r2SCAN+rVV10 predicts that rhombohedral NaGeBr3 (R3c) has a unit cell volume (hexagonal axes) of 888.0 Å³, a number of formula units Z of 6 and a volume per atom of 29.60 Å³.

PBEsol predicts that tetragonal Ba2HfPbO6 (I4/m) has a unit cell volume of 297.8 Å³, a number of atoms in the cell of 20 and a volume per atom of 14.89 Å³.

PET-MAD-S 1.6+D3(BJ) (machine-learned potential) predicts that rhombohedral NaLiTaNbO6 (R3) has a unit cell volume (hexagonal axes, 30 atoms) of 335.5 Å³ and a volume per atom of 11.18 Å³.

r2SCAN+rVV10 predicts that K2CuU3S8 (R3m) has a unit cell volume (hexagonal axes, Z = 3) of 1251 Å³.

HSE06 gives MnGeSb2O8 (Cmmm) (remark: not the ground state) a unit cell volume (24 atoms) of 265.3 Å³.

MACE-MPA-0 (machine-learned potential) predicts that Mg2Zr3Cu (P4/mmm) has a unit cell volume (Z = 1) of 126.0 Å³ and a volume per atom of 20.99 Å³.

PET-OMAD-S+D3(BJ) (machine-learned potential) predicts that OsO2F4 (P61) has a unit cell volume of 596.1 Å³, a number of formula units Z of 6 and a volume per atom of 14.19 Å³.

rev-vdW-DF2 gives monoclinic GeMoS2Se2 (Cm) a unit cell volume (Z = 2) of 252.3 Å³.